First-principles data

Task: estimate the r²SCAN result for orthorhombic Cl5La3O4Ti [Pnma, No. 62].
Answer: mean Bader basin volume (La) 19.4 Å³, mean Bader basin volume (Ti) 7.6 Å³, mean Bader basin volume (O) 13.7 Å³ and mean Bader basin volume (Cl) 26.5 Å³

Q: What does PBEsol+U give for cubic O4TiV2 [Fd-3m, No. 227]?
A: The highest polar longitudinal frequency is 728 cm-1.

Task: estimate the r2SCAN+rVV10 result for rhombohedral FeI12Y7 [R-3, No. 148].
Answer: site moments (Fe) -0.76 μB

Q: What does PBEsol give for tetragonal BaMn2Sb2 [I4/mmm, No. 139] (remark: not the ground state; without LO-TO splitting)?
A: The top optical phonon is 212 cm-1.

Q: What does r²SCAN give for CaAu2Ga4 [Pnma]?
A: The mean Bader charge (Ca) is 1.38 e, the mean Bader charge (Au) is -1.24 e and the mean Bader charge (Ga) is 0.28 e.

Task: estimate the PBEsol result for tetragonal AgInRh2 [P4/mmm, No. 123] (remark: without LO-TO splitting).
Answer: top optical phonon 204 cm-1

Q: What does r²SCAN give for trigonal Ba2H3I [P-3m1, No. 164] (evaluated at temperature T = 300 K)?
A: The lattice thermal conductivity is 2.2 W/(m K), the isotopically pure lattice thermal conductivity is 2.2 W/(m K), the lattice thermal conductivity in 100 nm grains is 1.9 W/(m K), the lattice thermal diffusivity is 1.8 mm²/s, the isochoric heat capacity is 1.22 MJ/(m³ K) and the heat capacity weighted anharmonic linewidth percent of frequency is 4.8.

Task: estimate the r²SCAN result for Cs2Rb5Au3O2 [I4/mmm].
Answer: highest NQR line (O) 0.004 MHz

Task: estimate the r²SCAN result for tetragonal Cu2HgSe4Si [I-42m, No. 121].
Answer: bulk over shear modulus 2.59, longitudinal sound speed 4.04 km/s, transverse sound speed 2.04 km/s, mean sound speed 2.28 km/s, Debye temperature 241 K and minimum lattice thermal conductivity 0.57 W/(m K)

Task: estimate the r2SCAN with HSE06 band edges result for an In-on-Zn antisite in spinel In2O4Zn [Fd-3m, No. 227] (at the defect's most favorable μ limit) (remark: further charges may be stable; Its formation energy is below zero at every Fermi level, so either the crystal takes up this defect in bulk, or a competing phase that would limit it isn't listed).
Answer: formation energy with Fermi level in mid gap -1.57 eV

Q: What does r²SCAN give for tetragonal B2Fe5MnTa2 [P4/mbm, No. 127]?
A: The states at Fermi level with spin-orbit coupling is 0.61 per eV per atom and the cohesive energy with spin-orbit coupling is 5.58 eV/atom.

Q: What does r²SCAN give for monoclinic Ca2O6RhZr [P21/c, No. 14]?
A: The density is 5.09 g/cm³.

Task: estimate the r²SCAN result for monoclinic MoNbS3 [P21/m, No. 11].
Answer: colour CIELAB (L*) 67, colour CIELAB (a*) 2, colour CIELAB (b*) -2 and colour CIELAB (C*) 3

Task: estimate the HSE06 result for ZrMnRhGe [F-43m].
Answer: lattice constant a 6.155 Å, density 9.162 g/cm³, mean distance to the nearest neighbour 2.665 Å and mean distance from Zr to its 8 nearest neighbours 2.665 Å

Q: What does r2SCAN+rVV10 give for rhombohedral NpS8Sb3Tl3 [R-3m, No. 166]?
A: The volume is 27.1 Å³/atom.

Q: What does r2SCAN+SOC give for tetragonal CuMnPt2 [I4/mmm, No. 139]?
A: The orbital moments (spins along a, Pt) is 0.000 μB.